crystal, space group, functional, result
SnSi3, Pmmn, DFT (LDA), conventional cell volume 180.0 Å³; number of formula units Z 2
Sc2SbTe, P4/mmm, DFT-PBEsol, unit cell volume (4 atoms) 97.56 Å³
MgCaGe4O10, Pmc2_1, rigid-ion Morse (force field), volume of the unit cell (32 atoms) 343.1 Å³
Co3PdSi4, R3, DFT-PBE, volume of the unit cell (hexagonal axes) 281.3 Å³; number of atoms in the cell 24